Calculated properties

orthorhombic BaSnS3 [Pnma], temperature: 900, bands: hse06, carriers: holes, doping: 19 / AMSET without the carriers' screening of phonons (r²SCAN's bands fitted to HSE06's, with spin-orbit coupling) / p-type Seebeck coefficient S (10¹⁹ cm⁻³, 900 K, AMSET) 525 μV K⁻¹ / p-type PF_max (AMSET, 900 K) 4.4 μW/(cm K²) / (S²σ)_max for hole doping along the highest-PF axis (AMSET, T = 900 K) 8.5 μW/(cm K²) / thermoelectric power factor (PF) anisotropy ratio, best/worst axis, with hole doping optimized for the best axis (AMSET, T = 900 K) 13.2 / figure of merit zT at 900 K and optimal hole doping, using an assumed value of κ_l 0.34